silver gallium selenide (101)/magnesium germanium phosphide (101) stack, lattice match 2 by hybrid DFT (HSE06) (remark: this method missed its lab check) → conduction-band offset (AgGaSe2 minus MgGeP2) -0.50 eV
zirconium diselenide (0001)/lead polonide (100) stack by r²SCAN+rVV10 with HSE06 band edges → conduction-band offset (ZrSe2 minus PbPo) -0.34 eV
zinc telluride (110)/lead telluride (100) stack by r²SCAN+rVV10 with HSE06 band edges → conduction-band offset (ZnTe minus PbTe) 1.43 eV
F-43m AlSb(110) on I-42d CuGaTe2(110) by hybrid DFT (HSE06) (remark: this method missed its lab check) → conduction-band offset (AlSb minus CuGaTe2) 0.42 eV
Sb2TeSe2(0001)/copper aluminum ditelluride (110) stack by r²SCAN+rVV10 with HSE06 band edges → conduction-band offset (Sb2TeSe2 minus CuAlTe2) -1.79 eV